{"compound": "epsilon-bismuth sesquioxide", "system": "+3% biaxial strain parallel to (100)", "method": "r²SCAN", "remark": "without LO-TO splitting", "top optical phonon [cm⁻¹]": 605}
{"compound": "Y4Ge2N", "space_group": "#139", "method": "SevenNet-0 (machine-learned potential)", "remark": "without LO-TO splitting", "top optical phonon [cm⁻¹]": 294}
{"compound": "gamma′-tetrairon mononitride", "method": "r²SCAN", "remark": "without LO-TO splitting", "top optical phonon [cm⁻¹]": 708}
{"compound": "PrPt3B", "space_group": "P4mm", "method": "r²SCAN", "remark": "without LO-TO splitting", "top optical phonon [cm⁻¹]": 562}
{"compound": "Tl2NpO4", "space_group": "I4/mmm", "method": "r²SCAN", "remark": "has imaginary modes; without LO-TO splitting", "top optical phonon [cm⁻¹]": 663}
{"compound": "Ga3BP4", "space_group": "#115", "method": "PET-MAD-S 1.6+D3(BJ) (machine-learned potential)", "remark": "without LO-TO splitting", "top optical phonon [cm⁻¹]": 661}
{"compound": "KH2I", "space_group": "#59", "method": "optB88-vdW", "remark": "without LO-TO splitting", "top optical phonon [cm⁻¹]": 4291}
{"compound": "Pb2SnSSe2", "space_group": "#164", "system": "-1% biaxial strain parallel to (10-10)", "method": "PET-MAD-S 1.6 (machine-learned potential)", "remark": "without LO-TO splitting", "top optical phonon [cm⁻¹]": 197}
{"compound": "Cs2PdSb2", "space_group": "Cmcm", "method": "r2SCAN+rVV10", "remark": "without LO-TO splitting", "top optical phonon [cm⁻¹]": 226}
{"compound": "ZrNiCuZn", "space_group": "#216", "method": "PET-OMat-S (machine-learned potential)", "remark": "without LO-TO splitting", "top optical phonon [cm⁻¹]": 217}
{"compound": "SrLi2Cu", "space_group": "Cmcm", "method": "HSE", "remark": "without LO-TO splitting", "top optical phonon [cm⁻¹]": 309}
{"compound": "TaSi", "space_group": "#62", "system": "uniaxial strain ∥ [001]: -1%", "method": "r²SCAN", "remark": "without LO-TO splitting", "top optical phonon [cm⁻¹]": 449}